First-principles data

O5Sn2W (space group P2_1/c, No. 14); r2SCAN+rVV10; shear modulus 17.8 GPa; elastic modulus (E) 45.4 GPa; Poisson's ratio ν 0.27; D_calc 6.36 g/cm^3; bulk modulus of elasticity 29.6 GPa; AU 3.5